Q: What does r²SCAN+rVV10 give for Cd3BeSe4 [P-43m]?
A: The unit cell volume (Z = 1) is 200.7 Å³.

Task: estimate the r²SCAN+rVV10 result for vanadium trichloride [R-3c].
Answer: unit cell volume (hexagonal axes) 497.5 Å³ and number of formula units Z 6

Q: What does DFT (r2SCAN) give for Ca4SnAs4 [P-421c]?
A: The conventional cell volume is 501.3 Å³, the number of atoms in the cell is 18 and the volume per atom is 27.85 Å³.

Q: What does PET-OMat-S (machine-learned potential) give for Y4SeS2 [R-3m]?
A: The conventional cell volume (hexagonal axes, 21 atoms) is 507.0 Å³.

Q: What does vdW-DF-C09 give for C15 LaCo2?
A: The volume of the unit cell (Z = 8) is 364.5 Å³.

Task: estimate the DFT (PBEsol) result for Zn2SSe [P-4m2].
Answer: volume of the unit cell 82.96 Å³ and number of formula units Z 1

Q: What does DFT (r2SCAN) give for simple cubic elemental antimony?
A: The unit cell volume (1 atom) is 29.46 Å³.

Q: What does HSEsol give for Ca3CoC4 [C2/m]?
A: The unit cell volume (16 atoms) is 238.3 Å³ and the volume per atom is 14.89 Å³.

Task: estimate the SCAN+rVV10 result for Hf2TaSe6 [R-3].
Answer: unit cell volume (hexagonal axes) 644.6 Å³, number of atoms in the cell 27 and volume per atom 23.87 Å³

Task: estimate the PBE+U result for Cs3Co2F9 [P63/mmc].
Answer: unit-cell volume 537.9 Å³ and number of formula units Z 2

Q: What does SevenNet-0 (machine-learned potential) give for Sc5AlN6 [Pmmm]?
A: The unit-cell volume (Z = 1) is 131.8 Å³.

Q: What does DFT (PBEsol) give for Ag2Al [C2/m]?
A: The unit cell volume is 194.3 Å³ and the number of formula units Z is 4.

Task: estimate the revTPSS result for TaTiPtAl3 [P63mc].
Answer: cell volume (12 atoms) 183.3 Å³

Q: What does SevenNet-l3i5 (machine-learned potential) give for bismuth oxyselenide [I4/mmm]?
A: The unit-cell volume (10 atoms) is 190.9 Å³.

Task: estimate the DFT (r2SCAN) result for YAuIn [P63/mmc].
Answer: unit cell volume 137.1 Å³ and number of formula units Z 2

Q: What does DFT (r2SCAN) give for NaCuS [P63/mmc]?
A: The conventional cell volume is 106.1 Å³ and the number of formula units Z is 2.

Q: What does r²SCAN+SOC give for Sc2GaAl3 [R-3m]?
A: The unit-cell volume (hexagonal axes) is 318.4 Å³ and the number of formula units Z is 3.

Task: estimate the r²SCAN+U result for BaMn2O4 [P21/m].
Answer: conventional cell volume 195.2 Å³ and number of atoms in the cell 14

Q: What does hybrid DFT (HSE06) give for CoPt3 [P4/nmm] (remark: doubtful: it relaxed to a cell whose proportions differ from the given one's by over 8%)?
A: The unit cell volume is 115.6 Å³, the number of atoms in the cell is 8 and the volume per atom is 14.46 Å³.

Task: estimate the HISS result for InAl2GaP2Sb2 [Pm].
Answer: volume of the conventional unit cell 203.5 Å³ and number of formula units Z 1

Q: What does DFT (r2SCAN) give for WMnFeAl [F-43m]?
A: The unit cell volume (16 atoms) is 196.8 Å³.

Q: What does PW91 give for LiGa2 [Fm-3m]?
A: The conventional cell volume is 220.8 Å³, the number of formula units Z is 4 and the volume per atom is 18.40 Å³.

Task: estimate the DFT (r2SCAN) result for Hf2MoC3 [C2/m].
Answer: cell volume 279.4 Å³ and number of formula units Z 4

Q: What does DFT (r2SCAN) give for CsCuC2 [P4/mmm]?
A: The conventional cell volume is 113.2 Å³, the number of formula units Z is 1 and the volume per atom is 28.30 Å³.

Task: estimate the MACE-MPA-0 (machine-learned potential) result for Mg2GeSiP4 [I-4].
Answer: cell volume V 347.4 Å³ and number of formula units Z 2

Q: What does MACE-MPA-0 (machine-learned potential) give for TaNb2C2 [R-3m]?
A: The cell volume (hexagonal axes) is 192.5 Å³, the number of formula units Z is 3 and the volume per atom is 12.83 Å³.

Q: What does r²SCAN+U give for Mn(SO4)F [C2/c]?
A: The cell volume V is 330.7 Å³ and the number of atoms in the cell is 28.

Q: What does DFT (r2SCAN) give for ZrTi2Ru [F-43m]?
A: The volume of the conventional unit cell is 275.0 Å³, the number of atoms in the cell is 16 and the volume per atom is 17.19 Å³.

Task: estimate the PET-MAD-S 1.6 (machine-learned potential) result for wurtzite GaP [P63mc].
Answer: unit cell volume 80.95 Å³ and number of atoms in the cell 4

Q: What does r²SCAN+rVV10 give for PtSe2 [R-3m]?
A: The unit cell volume (hexagonal axes, Z = 6) is 395.4 Å³ and the volume per atom is 21.96 Å³.

Task: estimate the r²SCAN+rVV10 result for Ni2CuAl [I4/mmm].
Answer: volume of the unit cell 89.21 Å³ and number of formula units Z 2

Task: estimate the r²SCAN+rVV10 result for ZrF4·3H2O [P-1].
Answer: volume of the conventional unit cell 249.5 Å³ and number of atoms in the cell 28